DFT results

We ran MACE-MPA-0 (machine-learned potential) on CuInSnO4 (space group Imma) and found that its unit cell volume (28 atoms) is 372.5 Å³.
We ran r²SCAN on UFe2SiC (space group Cmcm) and found that its unit cell volume is 273.8 Å³ and its number of atoms in the cell is 20.
We ran GGA-PBE on Al2Mg3S6 (space group Pnnm, No. 58) and found that its unit cell volume is 456.7 Å³, its number of formula units Z is 2 and its volume per atom is 20.76 Å³.
When Na4SSe (space group P4/mmm) is calculated with mBEEF, the unit cell volume (6 atoms) is 145.1 Å³ and the volume per atom is 24.19 Å³.
When K2NiF4-type Ba2O4Sn is calculated with GGA-PBEsol, the unit cell volume (14 atoms) is 230.1 Å³.
When B1 NSc is calculated with SCAN, the unit cell volume (Z = 4) is 90.71 Å³.
We ran r2SCAN+rVV10 on Bi7ReSb24Se48 (space group Cm, No. 8) and found that its unit cell volume is 4539 Å³ and its number of atoms in the cell is 160.
When HO2PbV (space group P4/mmm, No. 123) is calculated with HSE (remark: not the ground state), the unit cell volume is 58.68 Å³, the number of atoms in the cell is 5 and the volume per atom is 11.74 Å³.